Simulation summary

formula  space group  system  method  result
ZrNiAl  P6$_3$/mmc  -  HSE06  D(E) averaged from about 0.2 eV below to about 0.2 eV above E$_F$ 0.370 states/eV per atom
L12 Pt$_3$In  -  +2.4% uniaxial strain parallel to [001]  PBEsol  D(E) averaged from about 0.2 eV below to about 0.2 eV above E$_F$ 0.761 states/eV per atom; average band velocity magnitude at E$_F$ 3.863 10⁵ m/s; E$_{strain}$ 4.987 meV per atom; uniaxial stress σ (positive in tension) 4.026 GPa
ZrVS$_2$Se$_2$  P$\bar{6}$m2  -  LDA  D(E) averaged from about 0.2 eV below to about 0.2 eV above E$_F$ 0.522 states/eV per atom; spin polarization near the Fermi level -48.93 %; maximum local spin moment 0.580 Bohr magnetons
β-elemental tin  -  uniaxial strain ∥ [001]: +1%, transverse dimensions constant  r2SCAN  D(E) averaged from about 0.2 eV below to about 0.2 eV above E$_F$ 0.448 states/eV per atom; average band velocity magnitude at E$_F$ 13.03 10⁵ m/s; E$_{strain}$ 0.559 meV per atom; uniaxial stress σ (positive in tension) 0.829 GPa
ordered Hf$_{0.5}$Zr$_{0.5}$Pd  Pmmm  -  PBEsol+SOC  D(E) averaged from about 0.2 eV below to about 0.2 eV above E$_F$ 0.883 states/eV per atom; average band velocity magnitude at E$_F$ 4.165 10⁵ m/s
CaMgAl  Imma  -  MS2  D(E) averaged from about 0.2 eV below to about 0.2 eV above E$_F$ 0.555 states/eV per atom
Lu6PtIn2  P-62m  -  LDA (VWN)  D(E) averaged from about 0.2 eV below to about 0.2 eV above E$_F$ 1.284 states/eV per atom
tantalum(IV) sulfide  -  two-dimensional (2D) nanosheet  r2SCAN+D3(BJ)  D(E) averaged from about 0.2 eV below to about 0.2 eV above E$_F$ 0.759 states/eV per atom
HgI  F-43m  at 0.5 GPa  rev-vdW-DF2  D(E) averaged from about 0.2 eV below to about 0.2 eV above E$_F$ 0.803 states/eV per atom; average band velocity magnitude at E$_F$ 3.689 10⁵ m/s; relative enthalpy ΔH vs. the I4/mmm polymorph 360.2 meV per atom
Ti$_3$C$_2$N  P$\bar{3}$m1  +2.4% uniaxial strain parallel to [1$\bar{1}$00]  AM05  D(E) averaged from about 0.2 eV below to about 0.2 eV above E$_F$ 0.243 states/eV per atom
PtLi$_3$  Pmmm  -  TPSS  D(E) averaged from about 0.2 eV below to about 0.2 eV above E$_F$ 0.321 states/eV per atom; average band velocity magnitude at E$_F$ 6.627 10⁵ m/s
CoSc$_3$N  Pm$\bar{3}$m  -  PBEsol  D(E) averaged from about 0.2 eV below to about 0.2 eV above E$_F$ 1.301 states/eV per atom; spin polarization near the Fermi level -0.51 %; Hill shear modulus 42.92 GPa; modulus of elasticity (Hill average) 114.6 GPa; single-crystal elastic constant C11 151.2 GPa; single-crystal elastic constant C12 98.36 GPa